Calculated properties

Within rev-vdW-DF2, palladium diselenide (PdSe$_2$) in Pa-3 is found to have a unit cell volume (12 atoms) of 241.4 Å³. Ti$_3$MoCuNi in I4/mmm was studied in r2SCAN+rVV10, where its volume of the unit cell equals 344.3 Å³ and its number of formula units Z equals 4. Sr$_3$Ga$_3$Ge$_2$TaO$_{14}$ in P321 was studied in r2SCAN, where its unit cell volume equals 312.3 Å³ and its number of atoms in the cell equals 23. Zr$_4$Co$_7$Ge$_6$ in Im-3m was studied in MACE-MPA-0 (machine-learned potential), where its conventional cell volume equals 496.3 Å³ and its number of formula units Z equals 2. YCuOSe in P4/nmm was studied in LDA, where its unit-cell volume equals 123.2 Å³, its number of atoms in the cell equals 8 and its volume per atom equals 15.39 Å³. IrPt$_6$CuSi$_4$ in P-42m was studied in r2SCAN, where its conventional cell volume (Z = 1) equals 181.1 Å³ and its volume per atom equals 15.09 Å³. TiSnS$_2$Se$_2$ in Cm was studied in r2SCAN+D3(BJ), where its unit cell volume (12 atoms) equals 276.1 Å³. Within r2SCAN, Na2Ca(CO3)2 in P1 is found to have a volume of the conventional unit cell of 133.3 Å³, a number of formula units Z of 1 and a volume per atom of 12.12 Å³. MgSn$_4$Se$_5$ in R-3m was studied in SCAN+rVV10, where its conventional cell volume (hexagonal axes, 30 atoms) equals 773.3 Å³. Within MACE-MPA-0 (machine-learned potential), KIrTeSe in C2/m is found to have a unit cell volume of 415.4 Å³ and a number of atoms in the cell of 16. Within PET-OMat-S (machine-learned potential), CaMgPt$_2$Al in I-4m2 is found to have a unit-cell volume of 198.9 Å³, a number of atoms in the cell of 10 and a volume per atom of 19.89 Å³. In2AlN2Sb in P3m1 was studied in r2SCAN, where its cell volume V equals 229.4 Å³, its number of atoms in the cell equals 12 and its volume per atom equals 19.11 Å³. selenium dioxide (SeO$_2$) in Fdd2 was studied in r2SCAN, where its unit-cell volume equals 335.4 Å³, its number of formula units Z equals 8 and its volume per atom equals 13.98 Å³. Within SevenNet-l3i5 (machine-learned potential), Zn$_2$AlGa$_3$Se$_4$S$_4$ in P222 is found to have a unit cell volume of 322.6 Å³ and a number of formula units Z of 1. Within PET-OMAD-S (machine-learned potential), Hf$_3$AsPS$_3$ in P-6 is found to have a volume of the conventional unit cell (8 atoms) of 154.1 Å³ and a volume per atom of 19.27 Å³. Within r2SCAN+rVV10, Ti$_2$AuNi$_3$Al$_2$ in P-4m2 is found to have a unit-cell volume (8 atoms) of 107.3 Å³.